{"formula": "ScGa2", "sg": "Imma", "case": "(001) surface, ending in 2 Ga over Sc", "xc": "DFT (r2SCAN)", "Δz of surface Ga (positive away from the slab center) [Å]": -0.04}
{"formula": "PbBi₄Sb₄Se", "sg": "I4, tetragonal", "xc": "r²SCAN+rVV10", "volume per atom [Å3/atom]": 32.0}
{"formula": "C8H5ClN2O6", "sg": "P-1", "xc": "r²SCAN+rVV10", "energy above the convex hull [meV per atom]": 556, "cohesive energy (E_coh) [eV atom⁻¹]": 4.84, "density ρ [g/cc]": 1.82}
{"formula": "tetragonal Ruddlesden-Popper Sr₃Hf₂O₇", "xc": "DFT (r2SCAN)", "volume per atom [Å3/atom]": 14.7}
{"formula": "Tl₂Al₂Sb₂O₇", "sg": "P3̄m1, trigonal", "xc": "r²SCAN shifted to the HSE06 gap", "long-wavelength refractive index": 1.97, "ion-clamped dielectric constant": 3.87, "refractive index n (λ = 589 nm)": 2.03, "double refraction at long wavelengths": 0.041, "birefringence at 589 nm": 0.047, "Abbe no.": 21}
{"formula": "Sr₄CaAl₉", "sg": "R3̄m, rhombohedral", "xc": "DFT (r2SCAN)", "number of electrons in occupied 3p states per Al atom": 2.5, "barycentre of the filled part of the Al 3p band referenced to the Fermi energy [eV]": -2.38}
{"formula": "dysprosium sesquioxide (Dy₂O₃)", "sg": "Ia3̄, cubic", "case": "substitutional As on the O site (As_O)", "xc": "DD-RSH-CAM", "remark": "further charges may be stable; 4f levels left out", "(3+/1+) thermodynamic transition level above the valence band edge [eV]": 3.21, "(3+/1+) thermodynamic transition level below the conduction band edge [eV]": 3.70, "(1+/1-) thermodynamic transition level above the valence band edge [eV]": 4.44, "(1+/1-) thermodynamic transition level below the conduction band edge [eV]": 2.47}
{"formula": "amorphous tin-arsenic-tellurium-selenium (8 at.% Sn, 20 at.% As, 42 at.% Te and 30 at.% Se)", "xc": "r²SCAN with HSE06's shift", "remark": "a learned potential made the glass", "n(1550 nm)": 3.758}
{"formula": "Sc4Hf2TlIn", "sg": "P4/mmm", "case": "+0.75% biaxial strain in the (001) plane", "xc": "DFT (r2SCAN)", "volume per atom [Å3/atom]": 23.0}
{"formula": "NiGa2GeO6", "sg": "C2/c", "case": "at 300 K", "xc": "r²SCAN+U", "wavenumber below which modes carry 50% of the heat in a polycrystal with 100 nm grains [cm^-1]": 97, "wavenumber below which modes carry 90% of the heat in a polycrystal with 100 nm grains [cm^-1]": 237}
{"formula": "Hg2SiF5", "sg": "Cm", "xc": "r²SCAN+rVV10", "DOS at EF [per eV per atom]": 0.047}
{"formula": "bismuth indate (BiInO₃)", "sg": "Pnma, orthorhombic", "xc": "DFT (r2SCAN)", "number of electrons in occupied 6s states per Bi atom": 1.7, "occupied Bi 6s band center relative to the valence band maximum [eV]": -8.15, "number of electrons in occupied 6p states per Bi atom": 1.3, "occupied Bi 6p band center relative to the valence band maximum [eV]": -3.59, "number of electrons in occupied 5s states per In atom": 0.6, "occupied In 5s band center relative to the valence band maximum [eV]": -5.45}